{"compound": "TiTaFe4 intermetallic", "space_group": "#164", "method": "DFT (r2SCAN)", "nearest neighbours (Fe–Fe) [Å]": 2.39, "nearest neighbours (Ti–Fe) [Å]": 2.79, "nearest neighbours (Ta–Fe) [Å]": 2.82}
{"compound": "C18H12BrN5O", "space_group": "#2", "method": "r2SCAN+rVV10", "electron density of states mass [m_e]": 8.2, "effective density of conduction states at 300 K [per cm³]": 5.9e+20, "distance to the next conduction band [eV]": 0.01, "hole mass [m_e]": 26, "hole density of states mass [m_e]": 9.7, "effective density of valence states at 300 K [per cm³]": 7.6e+20}
{"compound": "iron(II) bromide", "space_group": "#164", "method": "r2SCAN+D4", "formation energy [eV/atom]": -0.7, "measured": "formation enthalpy = -57.15 kcal/mol (298 K)"}
{"compound": "Sr3Fe2O8", "space_group": "R-3m", "method": "r2SCAN+U", "Neel temperature [K]": 22, "mean field temperature [K]": 40, "Curie Weiss temperature [K]": 6.3, "magnon bandwidth [meV]": 12, "fastest magnon speed [km/s]": 3.8, "slowest magnon speed [km/s]": 0.70}
{"compound": "Y2NiIr3Si4", "space_group": "P-4m2", "method": "DFT (r2SCAN)", "magnetisation [T]": 0.035, "spin polarisation at Fermi level [%]": 7}
{"compound": "Y5Ag2Si2", "space_group": "Cmce", "method": "DFT (r2SCAN)", "mean Bader basin volume (Y) [Å³]": 17.6, "mean Bader basin volume (Ag) [Å³]": 36.0, "mean Bader basin volume (Si) [Å³]": 30.5}
{"compound": "cubic diamond (carbon)", "system": "B–O defect pair (B_C–O_C)", "method": "hybrid DFT (HSE06)", "transition level above valence band (+1/0) [eV]": 1.28, "transition level below conduction band (+1/0) [eV]": 4.02, "transition level above valence band (0/-1) [eV]": 3.50, "transition level below conduction band (0/-1) [eV]": 1.80, "transition level above valence band (-1/-2) [eV]": 4.99, "transition level below conduction band (-1/-2) [eV]": 0.32}
{"compound": "strontium erbium rhodium oxide Sr3ErRhO6", "space_group": "#167", "system": "for T = 300 K", "method": "DFT (r2SCAN)", "frequency below which heat is carried in 100 nm grains (50%) [cm-1]": 81, "frequency below which heat is carried in 100 nm grains (90%) [cm-1]": 198}
{"compound": "bismuth antimonide BiSb7", "space_group": "#6", "method": "r2SCAN+rVV10", "electrons per atom (filled shells, Bi 6s)": 1.9, "band centre from the Fermi level (filled shells, Bi 6s) [eV]": -11.30, "electrons per atom (filled shells, Bi 6p)": 3.0, "band centre from the Fermi level (filled shells, Bi 6p) [eV]": -3.37, "electrons per atom (filled shells, Sb 5s)": 1.8, "band centre from the Fermi level (filled shells, Sb 5s) [eV]": -9.48}
{"compound": "cubic SrZrO3(110) on top of ferroelectric orthorhombic HfO2(110)", "method": "r2SCAN+rVV10", "work of separation [J/m²]": 2.34, "shortest distance across [Å]": 1.97, "interface dipole [eV]": 0.242}
{"compound": "MgHgF4", "space_group": "P4/mmm", "method": "BLYP", "formation energy [eV/atom]": -2.8}
{"compound": "RbSnIO6", "space_group": "#182", "method": "DFT (r2SCAN)", "percent change of axes for 1 percent of volume (a)": 0.11, "percent change of axes for 1 percent of volume (c)": 0.78}